## HfVRuNi in P4mm
r²SCAN results
average volume per atom: 15 Å^3/atom